Compound, Space group, System, Method, Remark, γ_surf [J m⁻²]
Au2TeO6 (100), "P2_1/c, No. 14", -, r2SCAN+D4, -, 0.32
sodium praseodymium telluride NaPrTe2, "R-3m, No. 166", (0001) surface, r2SCAN+rVV10, -, 0.43
YPtSb, F-43m, (100) surface, r2SCAN+rVV10, may be polar, 1.49
K3CeP2S8 (010), "P2_1/c, No. 14", "outermost layer K, subsurface K and S", r2SCAN+rVV10, -, 0.23